MEAM (force field) gives PtNi7 (No. 187) a cell volume V (8 atoms) of 92.09 Å³. PET-OMat-S (machine-learned potential) predicts that PbSb2O6-type strontium metaantimonate has a unit-cell volume of 135.6 Å³, a number of formula units Z of 1 and a volume per atom of 15.07 Å³. SevenNet-l3i5 (machine-learned potential) predicts that yttrium zirconate (No. 227) has a volume of the conventional unit cell (Z = 8) of 1193 Å³. OFR2 gives ZrS (Cmcm) a unit cell volume (Z = 4) of 139.2 Å³ and a volume per atom of 17.40 Å³. PET-OMat-S (machine-learned potential) predicts that δ-Pd2Al3 has a unit cell volume of 81.31 Å³, a number of atoms in the cell of 5 and a volume per atom of 16.26 Å³. r²SCAN predicts that La3Au2 (No. 139) has a unit cell volume (Z = 2) of 287.4 Å³ and a volume per atom of 28.74 Å³. GGA-PBE predicts that BaSrGa8 (C2/m) has a volume of the unit cell of 454.6 Å³ and a number of atoms in the cell of 20. SevenNet-0 (machine-learned potential) gives Ba3VMnO8 (R3m) a unit cell volume (hexagonal axes, 39 atoms) of 645.4 Å³.